DFT results

[r²SCAN] YIrWO6 (P2_1/c), nonmagnetic calculation: density = 8.36 g/cm³, cohesive energy = 6.35 eV/atom
[r2SCAN+rVV10] BiAsSe3 (Pnma): density = 6.45 g/cm³, energy above competing phases = 41 meV/atom, cohesive energy = 2.99 eV/atom
[r2SCAN+rVV10] Ti0.48Al0.29Nb0.23O1.97 glass (remark: a learned potential made the glass): density = 4.058 g/cm³, Young's modulus = 123.498 GPa, mean coordination of the cations = 5.473, mean bond length = 1.926 Å, formation energy = -3.148 eV/atom
[r2SCAN+rVV10] silicon aluminum oxynitride glass (Si0.89Al0.11O0.993N0.635) (remark: a learned potential made the glass): density = 2.73 g/cm³